| Crystal | Theory | Remark | Barrier height for electrons going from the bottom layer to the top layer [eV] |
|---|---|---|---|
| ZrS2 on Mo0.25W0.75Se2 | r2SCAN+rVV10 with HSE06 band edges | - | -1.34 |
| 1L-germanium monosulfide/1L-gallium selenide | r2SCAN+rVV10 with HSE06 band edges | - | 0.278 |
| 1L-platinum ditelluride/1L-hafnium diselenide | r2SCAN+rVV10 with HSE06 band edges | unreliable, as it has next to no gap | 0.701 |
| CF on PtS2 | r2SCAN+rVV10 with HSE06 band edges | - | 0.218 |